Co₂Hf₄NiPd (space group Pmm2); GAM; electronic density of states near the Fermi level (within about 0.4 eV): 0.786 states/eV per atom
AgBaCa (space group P2₁/c); r2SCAN meta-GGA; calculated E_gap: 0.00 eV
BaCaNi₂Sb₄V₂ (space group C222); vdW-DF (remark: doubtful: it includes the strain energy of another functional's geometry); formation energy from the elements: -0.32 eV per atom
trigonal SiO₂ (011̄1) on a TiS₃ (001) substrate; r2SCAN+rVV10; minimum distance across the interface d_min: 2.28 angstrom